compound	space group	case	method	remark	E_form [eV]
3R-molybdenum disulphide	R3m	neutral vacant S site, Wyckoff position 3a at (0, 0, 0.25), S-rich limit	r2SCAN+rVV10	-	3.06
Mg3Y2Cu	R-3m	neutral Y vacancy, 24-atom cell, from the pure elements	DFT (LDA)	doubtful: it includes the strain energy of another functional's geometry	1.74
IrO2	Pa-3	neutral O vacancy, O-rich	DFT (r2SCAN)	-	4.06
In2GaAlSb4	Pm	neutral Sb vacancy (site 7 of 8), 32-atom cell, from the pure elements	DFT-PBEsol	-	1.99
CaLaCuSSe2	Cmcm	neutral vacant S site, 36-atom supercell, elemental reference states	MACE-MPA-0 (machine-learned potential)	-	4.08
Chevrel-phase YMo6S8	R-3	neutral S vacancy (next to 3 Mo and 1 Y), 30-atom cell, from the pure elements	PET-OMAD-S (machine-learned potential)	-	3.27
RbMgIrCl6	P312	neutral Rb interstitial, 27-atom cell, from the pure elements	hybrid DFT (HSE06)	doubtful: it includes the strain energy of another functional's geometry	-0.18
TaRhGe	Pnma	neutral vacant Ta site, tantalum-rich environment	DFT (r2SCAN)	-	2.45